According to r²SCAN, Ba2O24Ti11 (space group P1) has an elastic constant C44 of 55.1 GPa, an elastic constant C55 of 68.0 GPa, an elastic constant C66 of 31.9 GPa, an elastic constant C14 of -7.4 GPa, an elastic constant C15 of -1.2 GPa and an elastic constant C16 of 31.4 GPa.

At the r²SCAN level, CaPdPtY (space group Amm2) shows an elastic constant C11 of 114 GPa, an elastic constant C12 of 71.3 GPa, an elastic constant C13 of 68.9 GPa, an elastic constant C22 of 105 GPa, an elastic constant C23 of 47.7 GPa and an elastic constant C33 of 119 GPa.